CuHg3Zr4 (I4/mmm) was studied in PBE, where its total magnetic moment equals 0.00 μB/formula unit.

Within r2SCAN, Sc2Zr3Ge5 (Cmcm) is found to have a total magnetic moment of 0.00 μB/formula unit.

Within PBE, corundum-type O3V2 (remark: in its own antiferromagnetic order) is found to have a total magnetic moment of 0.00 μB/formula unit.

Ba2Fe3O9Sr (P-3m1) was studied in r2SCAN+rVV10 (remark: another spin order may be lower), where its total magnetic moment equals 11.97 μB/formula unit.

Within r2SCAN, Ba4GeSb (C2/c) is found to have a total magnetic moment of 0.88 μB/formula unit.

Within r2SCAN, Li3Cu4F12 (Im-3) is found to have a total magnetic moment of 5.00 μB/formula unit.

F5SbSr (Pbcm) was studied in r2SCAN+rVV10, where its total magnetic moment equals 0.00 μB/formula unit.

Within r2SCAN+D3, CaCu5-type LaNi5 (P6/mmm) is found to have a total magnetic moment of 1.75 μB/formula unit.

GaIn3O6 (Ia-3) was studied in HSE06, where its total magnetic moment equals 0.00 μB/formula unit.

MgO4ScY (Cmc2_1) was studied in PBE, where its total magnetic moment equals 0.00 μB/formula unit.

Mn2CoB2 (P4/mbm) was studied in r2SCAN, where its total magnetic moment equals 6.94 μB/formula unit.

half-Heusler GePtTi was studied in r2SCAN+rVV10, where its total magnetic moment equals 0.00 μB/formula unit.